DFT results

CsKSnCl6 [F-43m] / MS2 / calculated smallest direct gap 3.238 eV